## BaCoPuS₃ [No. 63]
DFT-r2SCAN results
quadrupole coupling size (Co): 28.8 MHz
highest NQR line (Co): 6.05 MHz

## BaHfSi₃O₉ [No. 188]
DFT-r2SCAN results
electrons per atom (filled shells, Ba 5p): 5.9
band centre from the valence band top (filled shells, Ba 5p): -10.42 eV
electrons per atom (filled shells, Hf 5d): 1.7
band centre from the valence band top (filled shells, Hf 5d): -3.27 eV
electrons per atom (filled shells, Si 3p): 0.9
band centre from the valence band top (filled shells, Si 3p): -4.29 eV

## CuIrO2 [P-1]
DFT-r2SCAN results
magnetic moment: 0.0 μB/atom

## K₃PuP₂S₈ [No. 14]
r²SCAN+rVV10 results
sizes of spin moments (with spin-orbit coupling, Pu): 4.61 μB